Calculated properties

Crystal, Space group, System, Functional, Static dielectric constant, measured
KMgCl3, P4/mbm, -, r2SCAN meta-GGA, 10.2, -
CoMg₆O₈, #225, -, r²SCAN+U and HSE06, 8.5, -
InLiK₂Br₂Cl₄, #1, -, r2SCAN meta-GGA, 6.3, -
Cs3K2AgSb2, R-3m, -, GGA-PBEsol, 14.1, -
FeGa2F9, P-3m1, -, r²SCAN+U and HSE06, 6.5, -
ilmenite-type zinc metastannate, #148, -, r2SCAN meta-GGA, 13.8, -
BiLi₂NaBr₆, #148, -, r2SCAN meta-GGA, 11.2, -
Na2LiWO3F3, R3, -, r2SCAN meta-GGA, 7.1, -
Sc4SnO8, C2/m, -, GGA-PBEsol, 15.6, -
A-type lanthanum oxide, -, -, r2SCAN meta-GGA, 26.1, static permittivity = 30 (approximate value)
monoclinic wolframite scandium niobate, -, -, r2SCAN meta-GGA, 25.1, -
Sr₂GeP₂, #14, -, r²SCAN and r²SCAN+rVV10, 15.8, -
Mo₄ZrO₁₄, #2, -, r²SCAN+rVV10, 62.0, -
CuBSSe, #24, -, GGA-PBEsol, 10.4, -
In₃Sc₄N₇, #160, uniaxial strain ε = -3% along [0001], r2SCAN meta-GGA, 37.7, -
Er₂O₂CN₂, #164, -, r2SCAN meta-GGA, 10.7, -